{"compound": "strontianite (SrCO3)", "space_group": "Pnma", "system": "O-site N, site 4c at 0.1 0.25 0.59", "method": "HSE", "remark": "further charges may be stable", "transition level above valence band (0/-1) [eV]": 3.06, "transition level below conduction band (0/-1) [eV]": 3.38}
{"compound": "c-Si", "system": "substitutional C dopant neighboring a substitutional N dopant", "method": "HSE", "transition level above valence band (0/-1) [eV]": 0.57, "transition level below conduction band (0/-1) [eV]": 0.57}
{"compound": "CaAg2O4", "space_group": "I41/a", "system": "Ag vacancy", "method": "HSE", "transition level above valence band (+3/+2) [eV]": 0.32, "transition level below conduction band (+3/+2) [eV]": 2.16, "transition level above valence band (+2/+1) [eV]": 1.11, "transition level below conduction band (+2/+1) [eV]": 1.37, "transition level above valence band (+1/0) [eV]": 1.67, "transition level below conduction band (+1/0) [eV]": 0.81}
{"compound": "Na2PtH6", "space_group": "Fm-3m", "system": "H self-interstitial", "method": "HSE", "transition level above valence band (+1/0) [eV]": 3.26, "transition level below conduction band (+1/0) [eV]": 1.34, "transition level above valence band (0/-1) [eV]": 3.83, "transition level below conduction band (0/-1) [eV]": 0.77}
{"compound": "hexagonal Ga2S3", "system": "H interstitial", "method": "HSE", "transition level above valence band (+1/-1) [eV]": 2.11, "transition level below conduction band (+1/-1) [eV]": 0.81}
{"compound": "glassy La2Hf2O7", "system": "O vacancy, mean over sites", "method": "HSE", "remark": "this method failed its lab check; a learned potential made the glass", "transition level above valence band (-1/-2) [eV]": 4.79, "transition level below conduction band (-1/-2) [eV]": 0.55, "transition level above valence band (0/-2) [eV]": 4.69, "transition level below conduction band (0/-2) [eV]": 0.64}
{"compound": "glassy HfO2", "system": "Hf-site Zn, mean over sites", "method": "HSE", "remark": "this method failed its lab check; a learned potential made the glass; the carrier often lies away from the defect", "transition level above valence band (0/-2) [eV]": 1.59, "transition level below conduction band (0/-2) [eV]": 4.03}
{"compound": "Sr3P4", "space_group": "Fdd2", "system": "P-site C, site 16b at 0.08 0.5 1.0", "method": "HSE", "transition level above valence band (+1/0) [eV]": 0.99, "transition level below conduction band (+1/0) [eV]": 0.50, "transition level above valence band (0/-1) [eV]": 1.31, "transition level below conduction band (0/-1) [eV]": 0.19}
{"compound": "w-AlN", "system": "N-site C neighboring Al-site Y", "method": "HSE", "transition level above valence band (+3/0) [eV]": 0.63, "transition level below conduction band (+3/0) [eV]": 4.97, "transition level above valence band (0/-1) [eV]": 2.48, "transition level below conduction band (0/-1) [eV]": 3.12}
{"compound": "ordered Mg0.5Hg0.5S", "space_group": "P3m1", "system": "S self-interstitial", "method": "HSE", "transition level above valence band (+2/0) [eV]": 0.51, "transition level below conduction band (+2/0) [eV]": 1.21}
{"compound": "AgMg2GaS4", "space_group": "I-42m", "system": "S-site F", "method": "r2SCAN with HSE06 band edges", "transition level above valence band (+1/-1) [eV]": 2.10, "transition level below conduction band (+1/-1) [eV]": 1.17}
{"compound": "glassy SiO2", "system": "Si-site Re, mean over sites", "method": "r²SCAN", "remark": "the same calculation in HSE06 failed its lab check; a learned potential made the glass", "transition level above valence band (+2/+1) [eV]": 0.52, "transition level above valence band (+1/0) [eV]": 2.81, "transition level above valence band (0/-1) [eV]": 4.60}
{"compound": "amorphous Y2O3", "system": "interstitial Mg, mean over sites", "method": "HSE", "remark": "this method failed its lab check; a learned potential made the glass", "transition level above valence band (+2/+1) [eV]": 4.47, "transition level below conduction band (+2/+1) [eV]": 0.73, "transition level above valence band (+1/0) [eV]": 4.44, "transition level below conduction band (+1/0) [eV]": 0.75, "transition level above valence band (+2/0) [eV]": 4.46, "transition level below conduction band (+2/0) [eV]": 0.74}
{"compound": "HgCd2O3", "space_group": "R-3m", "system": "interstitial Hg", "method": "HSE", "remark": "further charges may be stable", "transition level above valence band (+2/+1) [eV]": 1.24, "transition level below conduction band (+2/+1) [eV]": 0.07, "transition level above valence band (+1/0) [eV]": 1.30, "transition level below conduction band (+1/0) [eV]": 0.02}
{"compound": "Cu4Zr7S16", "space_group": "R3m", "system": "S-site F, site 9b at 0.17 0.83 0.26", "method": "r2SCAN with HSE06 band edges", "transition level above valence band (+1/0) [eV]": 1.08, "transition level below conduction band (+1/0) [eV]": 0.01}
{"compound": "Tm3B5O12", "space_group": "Pmna", "system": "interstitial Tm", "method": "r2SCAN with HSE06 band edges", "remark": "4f levels left out", "transition level above valence band (+3/+2) [eV]": 4.75, "transition level below conduction band (+3/+2) [eV]": 2.42, "transition level above valence band (+2/+1) [eV]": 5.56, "transition level below conduction band (+2/+1) [eV]": 1.61, "transition level above valence band (+1/0) [eV]": 5.85, "transition level below conduction band (+1/0) [eV]": 1.32}